DFT results

BaCaSe₂ (R3m) by r2SCAN+rVV10 -> electron eff. mass (ab plane) 0.56 m_0, electron effective mass along c 0.68 m_0